amorphous Si3N4, F on N's site, mean over sites, Fermi level at the valence band's top, against F2 molecules and N2 molecules by hybrid DFT (HSE06) (remark: this method failed its lab check in oxides; a learned potential made the glass; a lower structure may be missing; the carrier often lies away from the defect) => ΔHf of the defect, charge state +1 -1.21 eV, ΔHf of the defect, charge state -1 2.29 eV
O₀.₆La₀.₂Al₀.₂ glass, point defect H_{O}, site-averaged, electron reservoir at the VBM and atomic reservoirs of H₂ and O₂ molecules by DFT (r2SCAN) (remark: the same calculation in HSE06 failed its lab check; a learned potential made the glass) => ΔHf of the defect, charge state +1 2.07 eV, ΔHf of the defect, charge state 0 6.00 eV, ΔHf of the defect, charge state -1 9.77 eV
O₀.₆₆₆₇Hf₀.₃₃₃₃ glass, point defect Fᵢ, site-averaged, EF − E_VBM = 0, F₂ molecules as the reservoir by hybrid DFT (HSE06) (remark: this method failed its lab check; a learned potential made the glass) => ΔHf of the defect, charge state 0 -0.87 eV, ΔHf of the defect, charge state -1 0.10 eV